According to r2SCAN+rVV10 and r2SCAN, Sr<sub>2</sub>Ca<sub>2</sub>SbAsO [I4mm] has a centre of the most intense infrared absorption band of 341 1/cm, an intensity of the strongest infrared line of 1457 km/mol, a sum of infrared (IR) band intensities of 3470 km/mol and a max. polar LO freq. of 387 1/cm.

According to r2SCAN, PtAlSi [F-43m] has a magnetization M of 0.0 μB per atom.

According to r2SCAN+rVV10, SiSCl [P-1] has a CBM effective mass of 0.66 m0.

At the AM05 level, TiIrCuAl [F-43m] (remark: without LO-TO splitting) shows a highest Γ-point phonon frequency of 309 1/cm.